Computed values

r²SCAN run on LuGaO (lutetium gallium oxide) (P21/c, #14) finished: cell volume V (Z = 24) = 1163 Å³
PET-MAD-S 1.6 (machine-learned potential) run on RbPCl6 (C2/m) finished: cell volume V (16 atoms) = 461.1 Å³
rVV10 run on SnFeH (Pmma) finished: cell volume V (Z = 2) = 74.95 Å³
HSE run on Cs5BiSnTe3 (cesium bismuth tin telluride) (P1, #1) finished: cell volume V (10 atoms) = 571.7 Å³
GGA-PBEsol run on La2Y2BiSb (Imma) finished: cell volume V = 737.4 Å³, number of formula units Z = 4
r2SCAN+D3(BJ) run on Re3S2Se2Te2 (P3m1, #156) finished: cell volume V = 195.0 Å³, number of atoms in the cell = 9, volume per atom = 21.66 Å³
r2SCAN+rVV10 run on Cs3Ba2USe6 (C2/m) finished: cell volume V = 894.5 Å³, number of formula units Z = 2
r2SCAN+SOC run on LaIr2B2C (I4/mmm, #139) finished: cell volume V = 157.4 Å³, number of formula units Z = 2
r2SCAN+SOC run on intermetallic ZrRuAg2 (P4/mmm, #123) finished: cell volume V = 67.50 Å³, number of formula units Z = 1
r²SCAN run on intermetallic Pd3Au2Bi (P-3m1, #164) finished: cell volume V = 105.0 Å³, number of atoms in the cell = 6
PET-OMAD-S (machine-learned potential) run on Ta3WCN3 (Pm) finished: cell volume V (8 atoms) = 84.75 Å³
PET-OMat-S (machine-learned potential) run on In2Ga3AsSb4 (Imm2) finished: cell volume V = 624.1 Å³, number of atoms in the cell = 20
r²SCAN run on Zr13Nb6C18O2 (R-3m) finished: cell volume V (hexagonal axes, 117 atoms) = 1450 Å³
GGA-PBEsol run on intermetallic Nb6SnIr (Pm-3, #200) finished: cell volume V (8 atoms) = 138.7 Å³
GGA-PBEsol run on VNi2Ga (P4/mmm) finished: cell volume V = 46.70 Å³, number of atoms in the cell = 4
MACE-MPA-0+D3(BJ) (machine-learned potential) run on Al2PSb (P-4m2) finished: cell volume V = 96.04 Å³, number of formula units Z = 1
GGA-PBE run on β-CoGa finished: cell volume V (2 atoms) = 24.16 Å³
r2SCAN+rVV10 run on CoAu2Te5 (cobalt gold telluride) (P-1, #2) finished: cell volume V (Z = 2) = 416.2 Å³
r²SCAN run on ThMnRhSi2 (thorium manganese rhodium silicide) (P42/mmc, #131) finished: cell volume V = 172.7 Å³, number of formula units Z = 2, volume per atom = 17.27 Å³
r2SCAN+U+rVV10 run on Ni6Mo2As2O17 (R32, #155) finished: cell volume V (hexagonal axes, 81 atoms) = 899.1 Å³
GGA-PBEsol run on Ag2PbSiS2Se2 (Fmm2, #42) finished: cell volume V = 768.0 Å³, number of formula units Z = 4
GGA-PBEsol run on BAl2As3 (P3m1, #156) finished: cell volume V = 118.8 Å³, number of formula units Z = 1, volume per atom = 19.81 Å³
r²SCAN run on BaThTa4Si4C2 (P4/mmm, #123) finished: cell volume V = 215.5 Å³, number of atoms in the cell = 12
MACE-MPA-0 (machine-learned potential) run on cubic HgTe (F-43m, #216) finished: cell volume V = 296.5 Å³, number of atoms in the cell = 8
optB88-vdW run on CoPS (Pmn21, #31) finished: cell volume V = 82.50 Å³, number of formula units Z = 2, volume per atom = 13.75 Å³
rev-vdW-DF2 run on Rb5CuSbAs (R3m) finished: cell volume V (hexagonal axes) = 904.3 Å³, number of atoms in the cell = 24, volume per atom = 37.68 Å³
r2SCAN+D3(BJ) run on Pt3S4TeSe (Cm) finished: cell volume V (18 atoms) = 371.7 Å³
GGA-PBEsol run on RbTlIn2I4 (rubidium thallium indium iodide) (P2/m, #10) finished: cell volume V (Z = 1) = 336.6 Å³
r²SCAN run on ScMoN3 (scandium molybdenum nitride) (Pmc21, #26) finished: cell volume V = 119.0 Å³, number of atoms in the cell = 10
PBE+U run on calcite-type FeBO3 finished: cell volume V (hexagonal axes) = 279.3 Å³, number of formula units Z = 6
r²SCAN run on Li5NbP3 (lithium niobium phosphide) (Imm2, #44) finished: cell volume V = 308.5 Å³, number of formula units Z = 2, volume per atom = 17.14 Å³
r2SCAN+rVV10 run on 1T-Ta2CS2 finished: cell volume V (Z = 1) = 79.93 Å³, volume per atom = 15.99 Å³